With r2SCAN, we obtain for tetragonal HfNiPd [I4mm] a reflectance (450 nm) of 38 %, a reflectance (550 nm) of 37 %, a reflectance (633 nm) of 42 % and a reflectance (650 nm) of 44 %.